With HSE06+SOC, we obtain for mobile electrons in SiTeS in P21/c a 600 K Seebeck coefficient when doped to 1e+18 carriers per cubic centimeter of -661 μV K⁻¹, a 600 K Seebeck coefficient when doped to 1e+19 carriers per cubic centimeter of -462 μV K⁻¹, a 600 K Seebeck coefficient when doped to 1e+20 carriers per cubic centimeter of -266 μV K⁻¹ and a 600 K Seebeck coefficient when doped to 1e+21 carriers per cubic centimeter of -91 μV K⁻¹.

Calculations on mobile electrons in kyanite (Al2SiO5) with r2SCAN+SOC yield a 600 K Seebeck coefficient when doped to 1e+18 carriers per cubic centimeter of -471 μV K⁻¹, a 600 K Seebeck coefficient when doped to 1e+19 carriers per cubic centimeter of -277 μV K⁻¹ and a 600 K Seebeck coefficient when doped to 1e+20 carriers per cubic centimeter of -108 μV K⁻¹.